Within GGA-PBEsol, CdAlAsS (R3m, No. 160) is found to have an elastic constant C13 of 41.80 GPa, an elastic constant C33 of 124.0 GPa, an elastic constant C44 of 23.92 GPa, a Poisson's ratio (Hill average) of 0.316, a longitudinal speed of sound in a polycrystal of 4.896 km/s and a transverse speed of sound in a polycrystal of 2.539 km/s.
Holes in AgGa5Te8 (C2) was studied in r2SCAN+SOC (remark: The undoped crystal's own electrons and holes change the coefficient by 10 μV/K or more up to 10¹⁸ per cm³ at 300 K, up to 10¹⁹ at 600 K and up to 10²⁰ at 900 K, and the second set's often at heavier doping and lower temperature too. Those values, of which some even have their sign reversed, hang on the gap, and on giving electrons and holes the same relaxation time. r2SCAN usually makes a gap too narrow. HSE06 gives these bands a gap of 0.56 eV), where its Seebeck coefficient at 300 K (doping 1e+18 per cm³) equals 379 μV/K, its Seebeck coefficient at 300 K (doping 1e+19 per cm³) equals 224 μV/K, its Seebeck coefficient at 300 K (doping 1e+20 per cm³) equals 118 μV/K and its Seebeck coefficient at 300 K (doping 1e+21 per cm³) equals 33 μV/K.
Y3Pd2Au (P21/m, No. 11) was studied in r²SCAN, where its energy of formation equals -0.94 eV per atom.
Cs3MnS3 (Cmce, No. 64) was studied in r2SCAN+rVV10, where its nearest neighbours (Mn–S) equals 2.25 Å and its nearest neighbours (Cs–S) equals 3.37 Å.
Bi3CuO6 (P2/m, No. 10) was studied in r2SCAN+U, where its calculated band gap equals 0.70 eV.
Positive charge carriers (holes) in GeO (Pbcm, No. 57) was studied in r2SCAN+SOC, where its Seebeck coefficient at 600 K (doping 1e+18 per cm³) equals 697 μV/K, its Seebeck coefficient at 600 K (doping 1e+19 per cm³) equals 499 μV/K, its Seebeck coefficient at 600 K (doping 1e+20 per cm³) equals 301 μV/K and its Seebeck coefficient at 600 K (doping 1e+21 per cm³) equals 117 μV/K.
ordered ScTe0.5Se0.5 (R-3m, No. 166) was studied in rev-vdW-DF2 (remark: doubtful: it includes the strain energy of another functional's geometry), where its energy of formation equals -1.42 eV per atom.
HgAl2SiAs4 (I-4, No. 82) was studied in G0W0 with spin-orbit coupling, where its calculated band gap equals 1.53 eV.
Within r2SCAN+rVV10, C25H35NO4 (P1, No. 1) is found to have an energy above hull of 133 meV/atom, a cohesive energy of 4.68 eV/atom and a density of 1.26 g/cm³.
Within DFT-LDA, CsPH2 (Imm2, No. 44) is found to have a hole mass (harmonic mean over directions) of 0.612 m_e.
ordered GeSe0.2S0.8 (C2/m, No. 12) was studied in r²SCAN, where its interband ε2 (0.5 eV) equals 7.0, its interband ε2 (0.75 eV) equals 13, its interband ε2 (1 eV) equals 18, its interband ε2 (1.25 eV) equals 25, its interband ε2 (1.5 eV) equals 37 and its interband ε2 (2 eV) equals 42.
Electrons as charge carriers in ordered ZnSiAs0.5P1.5 (C2, No. 5) was studied in HSE06+SOC, where its highest power factor over relaxation time (300 K) equals 9.5 ×10¹⁰ W/(m K² s), its highest power factor over relaxation time (600 K) equals 26 ×10¹⁰ W/(m K² s) and its highest power factor over relaxation time (900 K) equals 50 ×10¹⁰ W/(m K² s).